DFT results

Calculations on Ta2WMoS8 in Pmm2 with PBE+D3(BJ) yield a unit cell volume (12 atoms) of 216.9 Å³.
With DFT (PBEsol), we obtain for In2TcZr2Li in P4/mmm a unit cell volume of 114.2 Å³, a number of formula units Z of 1 and a volume per atom of 19.03 Å³.
Calculations on B2 YRh in Pm-3m with vdW-DF3-opt2 yield a volume of the conventional unit cell of 39.42 Å³ and a number of formula units Z of 1.
With DFT (PBEsol), we obtain for Sn2Ge5S7 in C2/m a cell volume of 572.2 Å³, a number of formula units Z of 2 and a volume per atom of 20.44 Å³.
With r2SCAN meta-GGA, we obtain for TlGa3Al4I16 in P2 a volume of the conventional unit cell (24 atoms) of 1014 Å³.
With r2SCAN meta-GGA, we obtain for InOF in Fddd a unit cell volume (Z = 16) of 605.8 Å³.
Calculations on chalcopyrite InAuSe2 with r²SCAN+rVV10 yield a volume of the conventional unit cell (16 atoms) of 436.2 Å³ and a volume per atom of 27.26 Å³.
Calculations on CSi3O8 in P3m1 with SevenNet-0 (machine-learned potential) yield a conventional cell volume (12 atoms) of 184.9 Å³.
With r²SCAN+rVV10, we obtain for Bi5Ca8As in I-4 a unit-cell volume (28 atoms) of 851.8 Å³.
With vdW-DF3-opt1, we obtain for Ga2Cd2O5 in R3m a unit-cell volume (hexagonal axes, Z = 3) of 338.6 Å³.
With rVV10, we obtain for RaLi2GeSe4 in I-42m a unit cell volume (Z = 2) of 439.3 Å³.
Calculations on Nb4B2SnS in P-6m2 with PET-OMat-S (machine-learned potential) yield a unit-cell volume of 124.3 Å³ and a number of atoms in the cell of 8.
With DFT (PBE), we obtain for FeTiH6 in R-3 a unit cell volume (hexagonal axes, 24 atoms) of 139.7 Å³.
With rigid-ion Morse (force field), we obtain for SnZr2GeO8 in I-42m a cell volume V (24 atoms) of 263.0 Å³.
Calculations on NiS2 in C2/c with r²SCAN+rVV10 yield a conventional cell volume of 182.4 Å³ and a number of atoms in the cell of 12.
With r2SCAN meta-GGA, we obtain for Y2MoO12Se3 in P-1 a unit-cell volume of 474.1 Å³ and a number of atoms in the cell of 36.
Calculations on NOCl2 in P2_1 with r²SCAN+D4 yield a unit cell volume of 353.3 Å³, a number of formula units Z of 4 and a volume per atom of 22.08 Å³.
Calculations on Cu2ZnTcO6 in P-1 with r2SCAN meta-GGA yield a cell volume V (20 atoms) of 225.6 Å³.
Calculations on CdNi3Mg8Sb3Te6 in P3m1 with r2SCAN meta-GGA yield a volume of the conventional unit cell (Z = 1) of 487.4 Å³.
Calculations on MgZrF6 in Fm-3m with DFT-LDA yield a conventional cell volume of 488.5 Å³ and a number of formula units Z of 4.
With DFT (PBEsol), we obtain for AlRhMo2 in P4/mmm a volume of the unit cell (Z = 1) of 58.25 Å³.
Calculations on ZnCu2SiTe4 in Fmm2 with DFT (PBEsol) yield a unit-cell volume of 833.3 Å³, a number of atoms in the cell of 32 and a volume per atom of 26.04 Å³.
With DFT-LDA, we obtain for Hf2S3Te in P3m1 a unit cell volume of 136.9 Å³ and a number of formula units Z of 1.
Calculations on ZnCdS2 in R3m with DFT-LDA yield a unit cell volume (hexagonal axes) of 252.3 Å³ and a number of formula units Z of 3.